Computed values

compound  symmetry  system  method  result
Zr$_2$Cu$_2$Si$_2$AsP  P4mm, No. 99  -  r2SCAN  volume 16 Å³ per atom
SmMn$_2$Ge$_2$  I4/mmm, No. 139  -  PBEsol+DMFT  largest lasting moment of a d shell in the paramagnet 2.283 μB; largest instantaneous moment of a d shell 2.842 μB
Zr$_3$CoIr  C2/m, No. 12  -  r2SCAN  Curie Weiss temperature 90 K
BaHfV2O8  P-3m1  electrons  HSE06 + SOC  highest power factor over relaxation time (300 K) 8.0 ×10¹⁰ W/(m K² s); highest power factor over relaxation time (600 K) 22 ×10¹⁰ W/(m K² s); highest power factor over relaxation time (900 K) 32 ×10¹⁰ W/(m K² s)